DFT results

[DFT (r2SCAN)] orthorhombic UPtGe (Pnma): mean energy of a set of vacancies = 1.61 eV
[DFT (r2SCAN)] hexagonal LaZn5 (P6/mmm): mean energy of a set of vacancies = 0.64 eV